Simulation summary

BaCa2Ti2O7 in I4/mmm by r2SCAN => cell volume V 303.1 Å³, number of formula units Z 2